compound & space group & functional & result \\
\hline
Ca2La & Cmcm & DFT (r2SCAN) & convex hull distance ΔE$_{hull}$ 16 meV per atom; cohesive energy E$_{c}$ 2.68 eV per atom; N(E$_{F}$) 0.78 per eV per atom; bare linear specific-heat coefficient γ$_{b}$ 5.55 mJ/(mol K²); crystal density 2.94 g/cm3 \\
CaNiPdAs2 & I-4m2 & DFT (r2SCAN) & convex hull distance ΔE$_{hull}$ 54 meV per atom; cohesive energy E$_{c}$ 4.03 eV per atom; N(E$_{F}$) 0.41 per eV per atom; bare linear specific-heat coefficient γ$_{b}$ 4.85 mJ/(mol K²); crystal density 6.66 g/cm3 \\
PtNi$_{2}$Sc$_{4}$ & #166 & DFT (r2SCAN) & convex hull distance ΔE$_{hull}$ 82 meV per atom; cohesive energy E$_{c}$ 5.08 eV per atom; N(E$_{F}$) 0.63 per eV per atom; bare linear specific-heat coefficient γ$_{b}$ 10.50 mJ/(mol K²); crystal density 6.50 g/cm3; formation energy per atom including spin-orbit coupling -0.631 eV per atom \\
In$_{4}$AuLa$_{5}$ & #123 & DFT (r2SCAN) & convex hull distance ΔE$_{hull}$ 34 meV per atom; cohesive energy E$_{c}$ 3.94 eV per atom; N(E$_{F}$) 0.73 per eV per atom; bare linear specific-heat coefficient γ$_{b}$ 17.3 mJ/(mol K²); crystal density 7.46 g/cm3; formation energy per atom including spin-orbit coupling -0.681 eV per atom \\